NiAu8In5 (Amm2) was studied in r²SCAN, where its cell volume equals 527.1 Å³, its number of atoms in the cell equals 28 and its volume per atom equals 18.83 Å³.